Computed values

## CrSI (space group Pmmn)
r2SCAN results
remark: the magnetic order is undecided
magnetization M: 1.0 Bohr magnetons per atom

## KNa2Au3P2 (space group R-3m), neutral K-on-Au antisite, 32-atom cell
GW (G₀W₀@r²SCAN) results
calculated width of the largest electronic gap close to EF: 0.440 eV
calculated E_gap (HOMO-LUMO): 0.440 eV

## Pt/Ga2AsSb(001) contact
r2SCAN results
specific interface energy γi: -1.03 J m⁻²

## Lu2OsAg (space group Fm-3m)
r2SCAN results
Fermi-level DOS including spin-orbit effects: 0.56 per eV per atom

## Zr2CuGa3 (space group P6_3/mmc)
r2SCAN results
EFG tensor eigenvalue Vzz for Zr: 0.07 ×10²¹ V/m²
(Vxx − Vyy)/Vzz at the Zr site: 0.00
Zr NQCC (absolute value): 0.317 MHz
max. NQR freq. (Zr): 0.095 MHz
EFG tensor eigenvalue Vzz for Cu: 2.40 ×10²¹ V/m²
(Vxx − Vyy)/Vzz at the Cu site: 0.00

## I4/mmm Pt2Si(101) on P41212 SiO2(001), fit 3
r²SCAN+rVV10 results
shortest interatomic distance across the interface: 1.62 Å

## HfZrSn2S8 (space group I-4m2)
rev-vdW-DF2 results
calculated band gap: 0.5 eV

## ScGaAl2O6 (space group P-3m1)
r2SCAN results
volume per atom: 10 Å³/atom